Computed values

When triclinic iron pyroborate in P-1 is calculated with r2SCAN, the mean atomic volume is 10.0 Å3/atom.
We ran the free ion's multiplets on orthorhombic PuSBr in Pmmn and found that its effective magnetic moment of the free f ion at 300 K is 1.4 Bohr magnetons.
When cubic NiCaF3 in Pm-3m is calculated with PBEsol, the mean atomic volume is 13.2 Å3/atom.
We ran r2SCAN+rVV10 on tetragonal ordered Ga0.5Al0.5As in P-4m2 and found that its formation energy is -0.52 eV/atom.
We ran LDA on zinc-blende mercury telluride and found that its net spin moment is 0.00 μ_B/atom.
When graphite (C) in P63/mmc (+0.5% biaxial strain in the (0001) plane) is calculated with rev-vdW-DF2, the bulk modulus K is 153 GPa. Measurements on unstrained C (graphite, P63/mmc) find a bulk modulus of 34 GPa (crystalline graphite).
When an impurity atom of strontium in the Ga30In6N36 lattice is calculated with VASP (PBE+U), the E_t − E_v is 0.8708 eV, the E_b (hole capture) is 0.0852 eV, the base-10 logarithm of the hole capture coefficient is -6.70 cm³/s and the radiative electron-capture coefficient C_n is 0.0576 10⁻¹³ cm³/s.
We ran VASP (PBEsol with hybrid band edges) on GaAs containing 10^18.4 Mg atoms/cm³, grown at 500 °C and anion richness 0.5 (0 = anion-poor, 1 = anion-rich) and found that its log₁₀ of the hole density in cm⁻³ is 18.20, its acceptor depth is 0.0203 eV, its log10 of the compensating charge density in cm⁻³ is 17.53 and its chemical-potential supersaturation is 0.264 eV.
When tetragonal AlSc2N3 in I4/mmm (+1.5% [001] uniaxial strain) is calculated with PET-OMAD-S (machine-learned potential), the total energy per atom referenced to zero strain is 2.242 meV atom⁻¹ and the uniaxial stress (tension positive) is 4.577 GPa.
We ran r2SCAN+rVV10 on NbSeS in P63mc and found that its minimum plasma energy over polarizations is 1.23 eV, its solar absorptance of a flat surface is 67 %, its localized surface plasmon resonance quality factor −ε_1/ε_2 at 1064 nm is 0.00, its reflectance at 1064 nm is 35 %, its visible light transmittance of a film 10 nm thick is 48 % and its reflectance difference between polarizations at 1064 nm is 1 points.
We ran r2SCAN on orthorhombic InHgBa in Imm2 and found that its net spin moment is 0.00 μ_B/atom.
We ran DD-r2SCANH with spin-orbit coupling on Na2PdCl4 in C2/m and found that its computed E_gap is 4.43 eV.
We ran r2SCAN+rVV10 on triclinic TaI4Br in P-1 and found that its formation energy is -0.62 eV/atom.
When alpha-sodium azide is calculated with derived from our DFT code (r2SCAN) and from the RPA on formation and cohesion (on PBE's orbitals), the shift in formation energy E_f due to the RPA correction is 0.17 eV/atom.
When half-Heusler NiMnAs is calculated with r2SCAN, the formation energy is -0.41 eV/atom.
When KNa5Bi2 in R3m is calculated with HSE06, the computed E_gap is 0.14 eV.
When hexagonal CdLaGe in P63mc is calculated with r2SCAN, the mean atomic volume is 25.8 Å3/atom.
When CuSiSe2Br in Pmn21 is calculated with r2SCAN+D4, the mean atomic volume is 23.9 Å3/atom.
We ran PBE+D3(BJ) on a freestanding sheet of rhombohedral ordered In0.5Ga0.5S in R3m (layer count 4) and found that its cleaving energy is 0.32 J/m2.
We ran MACE-MPA-0 (machine-learned potential) on cubic InNa in Fd-3m (biaxially strained by +2.4% in the (001) plane) and found that its minimum optical phonon frequency ω_min at the Γ point (imaginary modes negative) is 86.71 1/cm.
We ran r2SCAN on KBe2(BO3)F2 in P321 and found that its density ρ is 2.33 g/cc and its energy of cohesion is 5.79 eV/atom. In the lab, KBe2(BO3)F2 (R32) shows a density of 2.4 g/cm³ (single crystal).
We ran r2SCANh on tetragonal lithium beryllium silicate in I-4 and found that its computed lowest direct bandgap is 8.38 eV and its density ρ is 2.74 g/cc. In experiments on Li2BeSiO4 (liberite, Pc), the density is 2.688 g/cm³.
We ran r2SCAN on Pb2CdTe3 in P-3m1 and found that its formation energy is -0.47 eV/atom.
We ran r2SCAN+rVV10 on orthorhombic rubidium tetrafluorozincate in Pbam and found that its density ρ is 4.38 g/cc, its formation energy ΔE_cp relative to the most competing phases is 97 meV atom⁻¹ and its energy of cohesion is 3.79 eV/atom.
When orthorhombic Al4Mg4Si3 in Immm is calculated with r2SCAN, the mean atomic volume is 18.1 Å3/atom.
When Ru2VGa in Fm-3m is calculated with PBE, the computed E_gap is 0.00 eV.
We ran HSE06 on tetragonal CoCu2I4 in I-42m and found that its computed lowest direct bandgap is 2.65 eV and its density ρ is 5.06 g/cc.
When rhombohedral GaBAsSb in R3m (biaxially strained by +1.6% in the (0001) plane) is calculated with PBEsol, the elastic constant C33 is 180.7 GPa, the elastic constant C44 is 48.88 GPa, the total energy per atom referenced to zero strain is 5.640 meV atom⁻¹, the average in-plane normal stress (+ tensile, − compressive) is 2.928 GPa, the VRH Poisson's ratio is 0.197 and the longitudinal wave velocity of the polycrystalline aggregate is 5.181 km/s.
We ran r2SCAN+rVV10 on tetragonal PdLaSi3 in I4mm and found that its formation energy is -0.74 eV/atom.
We ran PBEsol on tetragonal ordered AlP0.5Sb0.5 in P-4m2 (-2% [100] uniaxial strain) and found that its unit-cell parameter c is 5.870 Å, its density ρ is 3.545 g/cc, its mean nearest-neighbour (NN) spacing is 2.458 Å, its minimum first-shell distance around Sb is 2.600 Å, its distance from Sb to its farthest first-shell neighbor is 2.610 Å and its mean transverse strain ε_trans is 0.512 %.
We ran r2SCAN on tetragonal Ir2ThB2 in I4/mmm and found that its mean atomic volume is 14.9 Å3/atom.
When MgGeP2 in P3m1 is calculated with AM05, the formation energy is -0.10 eV/atom.